First-principles data

crystal & space group & theory & result \\
\hline
Fe$_3$NiP$_2$ & Pmc2$_1$, no. 26 & DFT-r2SCAN & μ_Ni 0.28 μ_B \\
ZrNi$_6$Al$_6$ & Immm, no. 71 & DFT-r2SCAN & μ_Zr 0.03 μ_B \\
quadruple perovskite CaCu$_3$Mn$_4$O$_{12}$ & - & DFT-r2SCAN & μ_Cu -0.60 μ_B; μ_Mn 2.42 μ_B \\
Sr3CaRhO6 & R-3c & DFT-r2SCAN & μ_Rh 0.53 μ_B \\
CuMn$_4$O$_8$ & C2/m, no. 12 & r²SCAN+U & μ_Cu -0.62 μ_B \\
C$_{30}$H$_{40}$FeN$_2$S$_6$ & P$\bar{1}$, no. 2 & r²SCAN+rVV10 & μ_Fe 1.04 μ_B \\
V$_2$Se$_3$ & C2/c, no. 15 & DFT-r2SCAN & μ_V 1.92 μ_B \\
NaGdP2S6 & P-1 & DFT-r2SCAN & μ_Gd 6.99 μ_B \\
Ca$_2$MnPd$_9$ & P4/mmm, no. 123 & DFT-r2SCAN & μ_Mn 4.19 μ_B \\
CrRuO₄ & Cmmm & r²SCAN+U & μ_Cr 2.11 μ_B; μ_Ru -1.24 μ_B \\
Fe4Ga & I4/m & DFT-r2SCAN & μ_Fe 2.74 μ_B; μ_Ga -0.10 μ_B \\
Li₆CuB₄O₁₀ & P1 & DFT-r2SCAN & μ_Cu 0.68 μ_B \\
Ba$_4$FeTa$_{10}$O$_{30}$ & Imm2, no. 44 & r²SCAN+U & μ_Fe 3.53 μ_B \\
Rb3AgMn2Cl9 & P-3m1 & r²SCAN+U+rVV10 & μ_Ag -0.19 μ_B; μ_Mn 4.29 μ_B \\
Y$_4$ZrCu$_5$ & P4/mmm, no. 123 & DFT-r2SCAN & μ_Zr 0.25 μ_B \\
HfNb$_3$Co$_8$ & P3m1, no. 156 & DFT-r2SCAN & μ_Hf -0.27 μ_B \\
RbCaTiF$_6$ & Imma, no. 74 & r²SCAN+U & μ_Ti 0.70 μ_B \\
SrY$_6$OsBr$_{12}$ & R$\bar{3}$, no. 148 & r²SCAN+rVV10 & μ_Y 0.10 μ_B; μ_Os -0.10 μ_B \\
Sc4FeZn3 & P4/mmm & DFT-r2SCAN & μ_Fe 2.40 μ_B \\
V$_3$Mn$_2$Rh & P4/mmm, no. 123 & DFT-r2SCAN & μ_Mn -2.83 μ_B; μ_Rh -0.11 μ_B \\
TiFeNiIr & Pmmm, no. 47 & DFT-r2SCAN & μ_Ti -0.44 μ_B; μ_Fe 2.78 μ_B; μ_Ni 0.35 μ_B; μ_Ir 0.26 μ_B \\
V$_6$CoAu & Pm$\bar{3}$, no. 200 & DFT-r2SCAN & μ_Co 1.01 μ_B \\
CrMnFe$_2$ & F$\bar{4}$3m, no. 216 & DFT-r2SCAN & μ_Cr -2.79 μ_B; μ_Mn 3.19 μ_B \\
TlAgUS3 & Cmcm & r²SCAN+rVV10 & μ_U 1.92 μ_B \\
Y2Mn2O7 & Fd-3m & r²SCAN+U & μ_Mn 2.71 μ_B \\
Zr5Mn4Ni & P4/mmm & DFT-r2SCAN & μ_Ni 0.34 μ_B \\
Ba$_2$EuPaO$_6$ & P2$_1$/c, no. 14 & DFT-r2SCAN & μ_Eu 5.95 μ_B \\
CeU2O6 & P-3m1 & r²SCAN+U & μ_Ce 0.59 μ_B; μ_U 1.47 μ_B \\
Pa$_3$UO$_8$ & R$\bar{3}$m, no. 166 & DFT-r2SCAN & μ_U 2.13 μ_B \\
Sr2La4Mg2RuO12 & P4/nmm & DFT-r2SCAN & μ_Ru 1.09 μ_B \\
Li2PaNpO6 & R-3 & DFT-r2SCAN & μ_Np 1.83 μ_B; μ_O -0.03 μ_B \\
RbPuO(AsO$_4$) & C2/c, no. 15 & DFT-r2SCAN & μ_Pu 3.46 μ_B \\